First-principles data

r2SCAN run on monoclinic CsSc₄S₆ (#11) finished: energy above competing phases = 12 meV/atom, states at Fermi level = 0.29 per eV per atom
r2SCAN+U+rVV10 run on AuCr2SbO4 (R3) finished: energy above competing phases = 32 meV/atom
r2SCAN run on orthorhombic LiMg₄CoF₁₂ (#18) finished: energy above competing phases = 18 meV/atom
r2SCAN+rVV10 run on triclinic V₃SbO₁₀ (#1) finished: energy above competing phases = 20 meV/atom